Calculated properties

r2SCAN+rVV10 run on Ni3Nb (R-3m) finished: density of states within about 0.4 eV of the Fermi level = 0.755 states/eV per atom
PET-MAD-S 1.6 (machine-learned potential) run on Rb2SCl4IBr (I4mm) (remark: without LO-TO splitting) finished: highest zone-center phonon frequency = 337 cm-1